Calculated properties

LaN(100) [Fm$\bar{3}$m]/BaSb$_{2}$O$_{6}$(10$\bar{1}$2) [P$\bar{3}$1m] was studied in r2SCAN+rVV10, where its work of separation (WoS) equals 1.42 J/m2, its minimum atom–atom distance between film and substrate equals 2.02 Å and its interface dipole potential step ΔV equals -1.58 eV.
Within r²SCAN, Mo$_{5}$V$_{5}$Nb$_{2}$ [#12] is found to have a G of 62.5 GPa, a Young's modulus E of 171 GPa, a lateral contraction ratio ν of 0.37, a ρ of 8.49 g/cm3, a bulk modulus B of 212 GPa and a universal anisotropy index (5G_V/G$_{R}$ + K$_{V}$/K$_{R}$ − 6) of 1.1.
Fe$_{8}$Si [#139] (FM ordering) was studied in PBEsol, where its incompressibility equals 192 GPa.
SnAuNa$_{4}$ [#69] was studied in r²SCAN, where its product of resistivity and electron mean free path along the least favourable axis equals 42.0 ×10⁻¹⁶ Ω m².
Within MACE-MPA-0 (machine-learned potential), Ta2VNi [P4/mmm] is found to have a heat of formation of -0.11 eV atom⁻¹.
NbTaAg$_{6}$S$_{8}$ [#115] was studied in r2SCAN and r2SCAN+rVV10, where its total (electronic + ionic) dielectric constant equals 5.0.
Cl2 F2 In1 Rb1 [P4/mmm] (on the lattice of CsInF2Cl2) was studied in HSE06+BSE, where its E$_{b}$ (lowest direct exciton) equals 1.035 eV, its spectral position of the lowest-energy bright exciton equals 3.936 eV, its reflectance at 589 nm equals 7.208 % and its index of refraction n for 589 nm light equals 1.734.
OsRb$_{2}$Br$_{4}$Cl$_{2}$ [#12] was studied in r2SCAN+rVV10, where its calculated band gap equals 0.46 eV.
Within r²SCAN, AlCuNi$_{6}$ [#123] is found to have a d ln μ/d ln V of the magnetic moment μ of 1.06 and a bulk modulus B of 203 GPa.
Within r²SCAN, MnCrVS4 [Cm] is found to have an intraband plasma frequency of 0.25 eV, a √⟨v_F²⟩ of 1.04 ×10⁵ m/s, a ρλ of 886 ×10⁻¹⁶ Ω m², a minimum plasma frequency of 0.22 eV, a maximum Drude plasma frequency of 0.29 eV and a resistivity–mean free path product along the best axis of 714 ×10⁻¹⁶ Ω m².
Within r2SCAN+rVV10 with HSE06 band edges, KH(100) [Fm$\bar{3}$m] covered by YScO$_{3}$(001) [Pnma], fit 3 is found to have a valence-band edge of YScO$_{3}$ above that of KH of -0.158 eV and a conduction-band edge of YScO$_{3}$ above that of KH of 1.64 eV.
MnNi [#166] was studied in MEAM (force field), where its frequency of the lowest Γ-point optical mode (negative values denote imaginary frequencies) equals 79.41 cm-1.
Within r2SCAN+rVV10, NiB(111) [Cmcm]/PtAl(100) [P2$_{1}$3] is found to have a work of separation (WoS) of 2.68 J/m2, a minimum atom–atom distance between film and substrate of 2.08 Å and a CPD of 0.84 eV.
InNiGe [#129] was studied in r²SCAN, where its total magnetic moment per atom equals 0.00 μ_B/atom.
Within r²SCAN, Ga$_{2}$PdSc [#63] is found to have a heat of formation of -0.79 eV atom⁻¹.
Within r2SCAN+D3(BJ), C$_{3}$H$_{6}$NSb [#15] (4 GPa) is found to have a longest center-to-vertex distance in the H coordination polyhedron of 1.085 Å and a change in cell volume of -18.12 %.
Within r²SCAN, Y$_{2}$CeN$_{3}$ [#164] is found to have a heat of formation of -1.86 eV atom⁻¹.
TaTe$_{2}$(20$\bar{1}$) [C2/m]/InSe(0001) [P$\bar{6}$m2] was studied in r2SCAN+rVV10, where its minimum atom–atom distance between film and substrate equals 3.71 Å and its interface dipole potential step ΔV equals -0.05 eV.
Within PBEsol, the Ga$_{2}$SiSe(110) surface [#122] (film 8.0 angstroms in thickness) is found to have a surface energy γ of 0.69 J/m2.
Pt$_{8}$Ti [#139] was studied in SevenNet-0 (machine-learned potential) (remark: without LO-TO splitting), where its highest phonon wavenumber at q = 0 (without LO–TO splitting) equals 154 cm-1.
Within r2SCAN+U, MoZrBa$_{2}$O$_{6}$ [#123] is found to have a ρ of 6.51 g/cm3 and an energy above the lowest-energy combination of other phases of 5 meV atom⁻¹.
CdAg$_{2}$SiSe$_{2}$S$_{2}$ [#5] was studied in HSE06, where its calculated band gap equals 1.72 eV.
A neutral Ta vacancy (3-fold site) in TaNbC2 [P31m] (36-atom cell) was studied in r2SCAN+SOC, where its average DOS within approximately ±0.4 eV of the Fermi level equals 0.389 states/eV per atom.
Within r2SCAN+rVV10, Bi$_{4}$YLa$_{2}$Ca [#10] is found to have a calculated band gap of 0.00 eV.
SmPd3S4 [Pm-3n] was studied in r²SCAN, where its ⟨q$_{Bader}$⟩(Sm) equals 1.99 e, its ⟨q$_{Bader}$⟩(Pd) equals 0.30 e and its ⟨q$_{Bader}$⟩(S) equals -0.72 e.
CeV$_{3}$B$_{4}$O$_{12}$ [#155] was studied in r2SCAN+U shifted to the HSE06 gap, where its n(E ⊥ c) at 589 nm equals 1.92 and its refractive index n$_{c}$ at 589 nm equals 1.85.
Within r²SCAN, BeZn$_{2}$MgO$_{4}$ [#121] is found to have an energy above the convex hull of 76 meV atom⁻¹, an E$_{coh}$ of 4.71 eV atom⁻¹ and a ρ of 4.58 g/cm3.
SnNiOS [#2] was studied in r²SCAN, where its V$_{zz}$ at the Ni nucleus equals -3.95 ×10²¹ V/m², its EFG asymmetry parameter η at the Ni site equals 0.31, its modulus of the nickel nuclear quadrupole coupling e²Qq/h equals 15.5 MHz, its highest pure quadrupole resonance frequency of nickel equals 7.86 MHz, its V$_{zz}$ at the Sn nucleus equals -28.0 ×10²¹ V/m² and its EFG asymmetry parameter η at the Sn site equals 0.38.
Hole-type charge carriers in cubic Rb$_{2}$Te was studied in HSE06 + SOC (remark: The holes are so heavy that they may hop rather than move in bands, which the calculation assumes), where its Seebeck coefficient at 600 K and a carrier concentration of 1e+18 cm⁻³ equals 785 μV/K, its Seebeck coefficient at 600 K and a carrier concentration of 1e+19 cm⁻³ equals 586 μV/K, its Seebeck coefficient at 600 K and a carrier concentration of 1e+20 cm⁻³ equals 388 μV/K and its Seebeck coefficient at 600 K and a carrier concentration of 1e+21 cm⁻³ equals 188 μV/K.
Within r2SCAN + SOC, holes in Ag2Cr2O7 [P-1] (remark: The undoped crystal's own electrons and holes change the coefficient by 10 μV/K or more up to 10¹⁸ per cm³ at 900 K, and the second set's often at heavier doping and lower temperature too. Those values hang on the gap, and on giving electrons and holes the same relaxation time. r2SCAN usually makes a gap too narrow. HSE06 gives these bands a gap of 2.42 eV) is found to have a Seebeck coefficient at 900 K and a carrier concentration of 1e+18 cm⁻³ of 722 μV/K, a Seebeck coefficient at 900 K and a carrier concentration of 1e+19 cm⁻³ of 602 μV/K, a Seebeck coefficient at 900 K and a carrier concentration of 1e+20 cm⁻³ of 404 μV/K and a Seebeck coefficient at 900 K and a carrier concentration of 1e+21 cm⁻³ of 208 μV/K.
PaCdBa$_{2}$S$_{5}$ [#36] was studied in r2SCAN+rVV10, where its n(Ba 5p) per atom summed over filled states equals 6.0, its VBM-referenced center of mass of the occupied Ba 5p partial DOS equals -13.42 eV, its n(Cd 4d) per atom summed over filled states equals 10, its VBM-referenced center of mass of the occupied Cd 4d partial DOS equals -9.17 eV, its n(Pa 6d) per atom summed over filled states equals 2.4 and its n(Pa 5f) per atom summed over filled states equals 1.8.
Within r2SCAN+rVV10 shifted to the HSE06 gap, VNaK$_{2}$S$_{4}$ [#31] is found to have a zero-frequency electronic refractive index of 2.12, an optical permittivity ε$_{opt}$ of 4.48, an index of refraction n for 589 nm light of 2.36, a birefringence in the long-wavelength limit of 0.012, an optical anisotropy Δn (589 nm) of 0.025 and an energy at which direct absorption first reaches 1 per micrometre of 2.59 eV.